Calculated properties

Cs5AsP4S12 (space group P42/m)
functional: r2SCAN+rVV10
energy above hull: 0.0 meV/atom
cohesive energy: 3.55 eV/atom
density: 3.18 g/cm³